Formula  Space group  System  Method  Result
monoclinic Pb7O4(BO3)Br3  C2/c  -  r²SCAN+D4  enthalpy of formation -1.48 eV per atom
Sr2AlNbO6  Fm-3m  +3.6% uniaxial strain along [111], other dimensions held  HSE06+BSE  binding energy E_bind of the lowest momentum-direct exciton 0.731 eV; BSE refractive index at 589 nm 2.191